Simulation summary

DFT (r2SCAN) predicts that B2Ba3O12Ti3 (space group P-62m) has a cell volume of 255.8 Å³ and a number of formula units Z of 1. r²SCAN+rVV10 gives ClH (space group Cmc2_1) a cell volume V of 144.0 Å³ and a number of formula units Z of 4. r²SCAN+rVV10 gives C14H12Br4Hg2N4 (space group P-1) a volume of the unit cell (72 atoms) of 938.2 Å³ and a volume per atom of 13.03 Å³. r²SCAN+rVV10 gives Al2B3N3P2 (space group R3m) a unit-cell volume (hexagonal axes, 30 atoms) of 305.7 Å³.